Simulation summary

orthorhombic BaLuCuSe3 in Cmcm was studied in GGA-PBE, where its unit-cell volume equals 612.7 Å³, its number of formula units Z equals 4 and its volume per atom equals 25.53 Å³.
orthorhombic Rb3NbTeS3 in Pnma was studied in r2SCAN+rVV10, where its unit-cell volume equals 1100 Å³ and its number of formula units Z equals 4.
tetragonal Sr2GeO4 in I4/mmm was studied in MACE-MPA-0 (machine-learned potential), where its unit-cell volume (14 atoms) equals 188.3 Å³.
Within r²SCAN, fcc Pd is found to have a unit-cell volume (4 atoms) of 60.29 Å³ and a volume per atom of 15.07 Å³.
orthorhombic LiV2O5 in Pnma was studied in r²SCAN, where its unit-cell volume equals 374.5 Å³ and its number of formula units Z equals 4.
trigonal CdP2 in P-3m1 was studied in r2SCAN+D4, where its unit-cell volume equals 65.10 Å³ and its number of atoms in the cell equals 3.
rhombohedral Na2HfI6 in R-3 was studied in r2SCAN+rVV10, where its unit-cell volume (hexagonal axes) equals 1011 Å³ and its number of atoms in the cell equals 27.
Within GGA-PBEsol, RhPb2 in Fddd is found to have a unit-cell volume (48 atoms) of 1049 Å³.
Within r2SCAN+U, orthorhombic SrMnO2 in Pnma is found to have a unit-cell volume of 221.4 Å³, a number of formula units Z of 4 and a volume per atom of 13.84 Å³.
δ-Pd2Al3 in P-3m1 was studied in MACE-MPA-0 (machine-learned potential), where its unit-cell volume (Z = 1) equals 80.91 Å³.
Within GGA-PBE, NaGdGa6 in P4/mmm is found to have a unit-cell volume (8 atoms) of 158.6 Å³ and a volume per atom of 19.82 Å³.
cubic perovskite LaAlO3 was studied in RPBE+D3, where its unit-cell volume (Z = 1) equals 55.30 Å³.